Computed values

| Formula | Symmetry | System | Theory | Strain energy [meV per atom] | Shear stress τ [GPa] |
|---|---|---|---|---|---|
| Zr3GeO8 | I-42m, tetragonal | +2.25% shear strain between [001] and [110] | r²SCAN | 0.498 | 0.657 |